Within r2SCAN+SOC, an Ag-on-Pt substitution in intermetallic Mg4IrPtAl2 [P-6m2] (1 out of 4) is found to have a mean density of states in a window of roughly ±0.4 eV centred on EF of 0.379 states/eV per atom. Ti2S3Se [C2/m] was studied in GFN1-xTB (tight binding), where its mean density of states in a window of roughly ±0.4 eV centred on EF equals 1.531 states/eV per atom. half-Heusler CuMgSb was studied in MN15-L, where its mean density of states in a window of roughly ±0.4 eV centred on EF equals 0.105 states/eV per atom. Within PBEsol, intermetallic Ag12Zn3Sn [P4/mmm] is found to have a mean density of states in a window of roughly ±0.4 eV centred on EF of 0.260 states/eV per atom. Within MVS, a Ta-on-Nb substitution in niobium selenide NbSe4 [C2/c] (1 out of 6) (remark: doubtful: the cells may differ in a second way, such as a distortion that only some of them made, so their differences needn't come from the stated change) is found to have a mean density of states in a window of roughly ±0.4 eV centred on EF of 0.193 states/eV per atom. Within PBEsol, a sheet of PbZrHf2S4Te4 is found to have a mean density of states in a window of roughly ±0.4 eV centred on EF of 0.363 states/eV per atom and a mixing enthalpy ΔH_mix with respect to HfZrS2Te2 and HfPbS2Te2 in the same 2D structure of -2.770 meV/atom. intermetallic CoPt3Ni4 [P4/mmm] was studied in PBEsol, where its mean density of states in a window of roughly ±0.4 eV centred on EF equals 1.411 states/eV per atom, its degree of spin polarisation around EF equals -43.88 %, its G_Hill equals 104.2 GPa, its polycrystalline Young's modulus (Hill) equals 274.1 GPa, its elastic stiffness c11 equals 413.7 GPa and its elastic stiffness c12 equals 150.7 GPa. Bi2Au7AgIn4Sb2 [Cm] was studied in optB88-vdW, where its mean density of states in a window of roughly ±0.4 eV centred on EF equals 0.392 states/eV per atom. intermetallic MgVCo2 [P4/mmm] was studied in LDA (VWN), where its mean density of states in a window of roughly ±0.4 eV centred on EF equals 1.086 states/eV per atom, its degree of spin polarisation around EF equals 6.01 % and its highest spin magnetic moment among all atomic sites equals 0.285 Bohr magnetons. Within HISS, intermetallic V3Ag2 [I4/mmm] is found to have a mean density of states in a window of roughly ±0.4 eV centred on EF of 0.525 states/eV per atom. Mn substituting for Ru in RuSn2 [I4/mcm] (1 in 8) was studied in HSE12s, where its mean density of states in a window of roughly ±0.4 eV centred on EF equals 0.287 states/eV per atom, its degree of spin polarisation around EF equals -1.34 %, its net spin magnetization integrated over the cell equals 6.973 Bohr magnetons and its highest spin magnetic moment among all atomic sites equals 4.472 Bohr magnetons. Mn substituting for Cr in Y2CrFe [R3m] (1 in 7) was studied in r2SCAN, where its mean density of states in a window of roughly ±0.4 eV centred on EF equals 0.988 states/eV per atom. intermetallic Ti2Cu [Fmmm] was studied in optPBE-vdW, where its mean density of states in a window of roughly ±0.4 eV centred on EF equals 0.850 states/eV per atom. Within PBEsol, a neutral Fe antisite on the Ga site in intermetallic MnRuFeGa [R3m] (supercell of 32 atoms) (remark: doubtful) is found to have a mean density of states in a window of roughly ±0.4 eV centred on EF of 0.700 states/eV per atom, a degree of spin polarisation around EF of 0.59 %, a net spin magnetization integrated over the cell of 4.827 Bohr magnetons and a highest spin magnetic moment among all atomic sites of 2.720 Bohr magnetons. Within MS1, Zr3Hf3CN3 [Cm] is found to have a mean density of states in a window of roughly ±0.4 eV centred on EF of 0.489 states/eV per atom. Cu3SbTe4 [Fmm2] (I-4 ordered phase) was studied in PBEsol, where its mean density of states in a window of roughly ±0.4 eV centred on EF equals 0.401 states/eV per atom and its ΔE relative to the I-42m configuration equals -0.001 meV/atom. intermetallic Ni7AgCuSn3 [Imm2] was studied in HSE06, where its mean density of states in a window of roughly ±0.4 eV centred on EF equals 0.409 states/eV per atom. Within r2SCAN, a Sb-on-Al substitution in AlTa2C MAX phase (1 out of 8) is found to have a mean density of states in a window of roughly ±0.4 eV centred on EF of 0.357 states/eV per atom. intermetallic Mg3NiPd2 [P4/mmm] was studied in r2SCAN+rVV10, where its mean density of states in a window of roughly ±0.4 eV centred on EF equals 0.356 states/eV per atom. Within r2SCAN, intermetallic Nb5Co5RuPt [Imm2] is found to have a mean density of states in a window of roughly ±0.4 eV centred on EF of 0.697 states/eV per atom, a degree of spin polarisation around EF of 24.03 % and a highest spin magnetic moment among all atomic sites of 1.579 Bohr magnetons. Within N12, the iron silicide Fe5Si [C2/m] is found to have a mean density of states in a window of roughly ±0.4 eV centred on EF of 0.915 states/eV per atom, a degree of spin polarisation around EF of -1.89 % and a highest spin magnetic moment among all atomic sites of 2.278 Bohr magnetons. Within mBEEF, a neutral O interstitial in Mg2Si [P4/nmm] (24-atom cell) is found to have a mean density of states in a window of roughly ±0.4 eV centred on EF of 0.189 states/eV per atom. Within WC, intermetallic VW [Pm-3m] is found to have a mean density of states in a window of roughly ±0.4 eV centred on EF of 0.904 states/eV per atom. Within rSCAN, Ta8AlGaGe2 [P422] is found to have a mean density of states in a window of roughly ±0.4 eV centred on EF of 0.548 states/eV per atom. ordered Ga0.25In0.75As [P2/m] was studied in r2SCAN+rVV10, where its mean density of states in a window of roughly ±0.4 eV centred on EF equals 0.375 states/eV per atom. Within PBEsol, V substituting for Ti in Zr3Ti3NiSb2 [P31m] (1 in 9) is found to have a mean density of states in a window of roughly ±0.4 eV centred on EF of 0.990 states/eV per atom. Within PBEsol, intermetallic Fe13Ni [Amm2] (-1.5% biaxial strain parallel to (100)) (remark: doubtful) is found to have a mean density of states in a window of roughly ±0.4 eV centred on EF of 1.193 states/eV per atom, a degree of spin polarisation around EF of 5.48 %, a highest spin magnetic moment among all atomic sites of 1.470 Bohr magnetons, a strain energy Es of 9.457 meV/atom and an average in-plane stress (tensile positive) of -10.56 GPa. Within SG4, neutral interstitial F in Ge15C [P1] (supercell of 32 atoms) is found to have a mean density of states in a window of roughly ±0.4 eV centred on EF of 0.148 states/eV per atom. Within r2SCAN, Pd substituting for Bi in La2BiO2 [I4/mmm] (1 in 5) is found to have a mean density of states in a window of roughly ±0.4 eV centred on EF of 0.188 states/eV per atom. Si7C5Ge2 [R3m] (at 1 GPa) was studied in r2SCAN, where its mean density of states in a window of roughly ±0.4 eV centred on EF equals 0.164 states/eV per atom. Within r2SCAN, a Mo-on-vanadium substitution (site 1 of 9) in vanadium telluride V9Te8 [P1] (1 out of 18) is found to have a mean density of states in a window of roughly ±0.4 eV centred on EF of 0.602 states/eV per atom. Within r2SCAN+D3(BJ), SnTaVS6 [P-31m] (remark: not the ground state) is found to have a mean density of states in a window of roughly ±0.4 eV centred on EF of 0.396 states/eV per atom, a degree of spin polarisation around EF of 66.28 % and a highest spin magnetic moment among all atomic sites of 1.302 Bohr magnetons.